DFT results

Ti3Co4Ag in P3m1 was studied in LDA (remark: another spin order may be lower), where its total magnetic moment per formula unit equals 4.57 μB.
Zr5Si3B in No. 193 was studied in r²SCAN, where its net moment equals 0.00 μB/formula unit.
Ni3BeB2 in No. 12 was studied in GGA-PBE, where its magnetic moment equals 0.00 μB/formula unit.
Within r2SCAN+U, AgFe2Mo3O12 in No. 2 is found to have a magnetic moment of 0.00 μB/formula unit.
Within rVV10, 1T-VS2 is found to have a total magnetic moment per formula unit of 0.59 μB.
NbOCl2 in No. 12 was studied in r2SCAN+rVV10, where its magnetic moment equals 0.00 μB per formula unit.
UPd2Al3 in No. 191 was studied in LDA+SOC (remark: not the ground state), where its net moment equals 1.38 μB per formula unit.
Rb2MgBeF6 in No. 225 was studied in r2SCAN0, where its net moment per formula unit equals 0.00 μB.
Within SCAN, Fe5Rh4Co in No. 83 (remark: another spin order may be lower) is found to have a net moment of 22.15 μB per formula unit.
Within WC, Tb2Pd2In in P4/mbm (remark: other calculations of this phase find no net moment) is found to have a net magnetic moment per formula unit of 11.87 μB.
Within r²SCAN, CoNi3Al2 in P2/m (remark: another spin order may be lower) is found to have a magnetic moment of 2.60 μB per formula unit.
Ga3AsP2 in No. 44 was studied in r²SCAN, where its total spin moment equals 0.00 μB per formula unit.
tetragonal Sr8Fe8O23 was studied in r2SCAN+U, where its total magnetic moment equals 26.00 μB/formula unit.
Within GGA-PBE, MnFePdNi3Pt2 in No. 38 (remark: another spin order may be lower) is found to have a net moment of 9.75 μB per formula unit.
Within r2SCAN+rVV10, CsMgP in No. 129 is found to have a net moment of 0.00 μB per formula unit.
Pb2MnO3 in No. 71 was studied in PBEsol+U (remark: not the ground state), where its total magnetic moment equals 3.91 μB/formula unit.
Within LDA, Cu2MnGeS4 in No. 121 (remark: other calculations of this phase find no net moment) is found to have a net magnetic moment of 4.96 μB per formula unit.
Within r²SCAN, B2 ZrCo (remark: not the ground state) is found to have a net moment of 0.99 μB per formula unit.
CsAgCrO4 in No. 1 was studied in r²SCAN, where its net moment equals 0.00 μB/formula unit.
Within r2SCANh, Ba31CaTi7SiN32 in No. 1 is found to have a total spin moment of 0.00 μB per formula unit.
Within r2SCAN+rVV10, La4PtSe3 in No. 65 is found to have a net magnetic moment of 0.00 μB per formula unit.
Within r²SCAN, Mn2Ga2Ge in No. 12 is found to have a total magnetic moment of 0.00 μB/formula unit.
Fe4CoPtNi4 in No. 6 was studied in GGA-PBE (remark: another spin order may be lower), where its total magnetic moment equals 15.26 μB/formula unit.
Within r2SCAN+rVV10, InVI3 in Cmcm (remark: the magnetic order is undecided) is found to have a total magnetic moment of 3.0 μB per formula unit.